r²SCAN predicts that CoNiAl12 (P-1) (-1.2% uniaxial strain along [001]) has a D(E) averaged from about 0.4 eV below to about 0.4 eV above E_F of 0.387 states/eV per atom. WC gives TiCo2AsP (P3m1) (1 + 1 superlattice) (remark: doubtful: the average over energy may be far from the value at the Fermi level itself, and can even change the other way) a D(E) averaged from about 0.4 eV below to about 0.4 eV above E_F of 0.814 states/eV per atom. GGA-PBEsol predicts that NbO2 (Pnma) has a D(E) averaged from about 0.4 eV below to about 0.4 eV above E_F of 0.498 states/eV per atom. r²SCAN predicts that La2AgAuIn2Ga4 (C2) has a D(E) averaged from about 0.4 eV below to about 0.4 eV above E_F of 0.300 states/eV per atom, an ω_max(Γ) of the simulation cell of 222.8 cm-1 and an excess enthalpy over a mechanical mixture of Imm2 LaAuInGa2 and Imm2 LaAgInGa2 of 1.828 meV per atom. GGA-PBEsol gives Ni3In2Bi (P-6m2) a D(E) averaged from about 0.4 eV below to about 0.4 eV above E_F of 0.513 states/eV per atom. HSEsol gives damiaoite (PtIn2) a D(E) averaged from about 0.4 eV below to about 0.4 eV above E_F of 0.361 states/eV per atom. HISS gives the neutral O interstitial (O_i) in HfTaNbN3 (P3m1) (48-atom cell) a D(E) averaged from about 0.4 eV below to about 0.4 eV above E_F of 0.208 states/eV per atom. r²SCAN predicts that a neutral Rh-on-Ca antisite in Ca2Rh6B (Fm-3m) (36-atom cell) has a D(E) averaged from about 0.4 eV below to about 0.4 eV above E_F of 0.805 states/eV per atom. DFT-LDA gives TaNb2MoS8 (Pmm2) a D(E) averaged from about 0.4 eV below to about 0.4 eV above E_F of 0.589 states/eV per atom. vdW-DF-cx gives Hf2AlSiGe (Cm) a D(E) averaged from about 0.4 eV below to about 0.4 eV above E_F of 0.391 states/eV per atom. GGA-PBEsol predicts that SrIr2In9 (P6/mmm) (+1.2% biaxial strain in the (11-20) plane) has a D(E) averaged from about 0.4 eV below to about 0.4 eV above E_F of 0.316 states/eV per atom, an E_strained − E_unstrained of 1.938 meV per atom and an average in-plane stress (σ_xx + σ_yy)/2 (tensile > 0) of 1.113 GPa. N12 predicts that Fe4ZnGa (C2/m) (spins parallel) has a D(E) averaged from about 0.4 eV below to about 0.4 eV above E_F of 0.563 states/eV per atom, a spin polarization near the Fermi level of -4.27 % and a maximum local spin moment of 2.183 μB. optB86b-vdW gives a neutral Pt vacancy (VPt) (next to 2 Ag and 10 Pt) in Pt7Ag (Fm-3m) (32-atom cell) a D(E) averaged from about 0.4 eV below to about 0.4 eV above E_F of 1.222 states/eV per atom. GGA-PBEsol predicts that a neutral Co vacancy in CoPt2Al (P4/mmm) (32-atom cell) has a D(E) averaged from about 0.4 eV below to about 0.4 eV above E_F of 0.984 states/eV per atom, a spin polarization near the Fermi level of -54.46 %, a net spin magnetisation per cell of 12.48 μB and a maximum local spin moment of 1.717 μB. GGA-PBEsol gives Mg substituting for Zn (site 2 of 2) in Cu13Zn3 (P-6m2) (1 in 9) a D(E) averaged from about 0.4 eV below to about 0.4 eV above E_F of 0.287 states/eV per atom. r²SCAN gives SrNbO3 (I4/mcm) a D(E) averaged from about 0.4 eV below to about 0.4 eV above E_F of 0.261 states/eV per atom. HSE predicts that rock-salt TiN (Fm-3m) has a D(E) averaged from about 0.4 eV below to about 0.4 eV above E_F of 0.299 states/eV per atom. HSE12s gives a Ga-on-Ir substitution (Ga_Ir) in Cu3Au-type VIr3 (1 in 24) a D(E) averaged from about 0.4 eV below to about 0.4 eV above E_F of 0.377 states/eV per atom. r²SCAN predicts that Ag substituting for Au in AuCu2 (P63/mmc) (25% Ag) has a D(E) averaged from about 0.4 eV below to about 0.4 eV above E_F of 0.299 states/eV per atom. HSE gives Mo2NiPt (P2/m) (4 + 4 superlattice) a D(E) averaged from about 0.4 eV below to about 0.4 eV above E_F of 0.526 states/eV per atom. HSE predicts that BaPtZnIn (Cm) has a D(E) averaged from about 0.4 eV below to about 0.4 eV above E_F of 0.458 states/eV per atom. HSE predicts that ZrNbMo2Si2 (Pmn21) has a D(E) averaged from about 0.4 eV below to about 0.4 eV above E_F of 0.454 states/eV per atom. HSE06+D3(BJ) gives Hf3Ta2S2Se8 (P1) a D(E) averaged from about 0.4 eV below to about 0.4 eV above E_F of 0.214 states/eV per atom. GGA-PBEsol gives Fe3CuBi2Sb2Te4 (P1) (2 + 2 superlattice) (remark: not the ground state) a D(E) averaged from about 0.4 eV below to about 0.4 eV above E_F of 0.877 states/eV per atom, a spin polarization near the Fermi level of -57.19 % and a maximum local spin moment of 2.480 μB. GGA-PBEsol gives Ti2Ni3Si4 (P-3m1) a D(E) averaged from about 0.4 eV below to about 0.4 eV above E_F of 0.430 states/eV per atom. GGA-PBEsol gives Hf2NbSiC4 (Pmc21) a D(E) averaged from about 0.4 eV below to about 0.4 eV above E_F of 0.326 states/eV per atom. SCAN+rVV10 predicts that IrTl2BiO8 (Cmmm) has a D(E) averaged from about 0.4 eV below to about 0.4 eV above E_F of 0.147 states/eV per atom, a spin polarization near the Fermi level of 34.04 % and a maximum local spin moment of 1.046 μB. r²SCAN gives LiPd2Cu9 (P-3m1) a D(E) averaged from about 0.4 eV below to about 0.4 eV above E_F of 0.301 states/eV per atom. r²SCAN predicts that a Cu-on-Au substitution (CuAu) in CaPdAu (C2/m) (1 in 12) has a D(E) averaged from about 0.4 eV below to about 0.4 eV above E_F of 0.336 states/eV per atom. HSE12 predicts that Mg8Ga (I4/mmm) has a D(E) averaged from about 0.4 eV below to about 0.4 eV above E_F of 0.319 states/eV per atom. HSE gives a neutral C vacancy (next to 2 Ta and 4 Ti) in Ti5Ta3C4 (R3m) (24-atom cell) a D(E) averaged from about 0.4 eV below to about 0.4 eV above E_F of 0.466 states/eV per atom. GGA-PBEsol gives Ba2MnN3 (P-1) (on the lattice of Ca2MnN3) a D(E) averaged from about 0.4 eV below to about 0.4 eV above E_F of 0.325 states/eV per atom.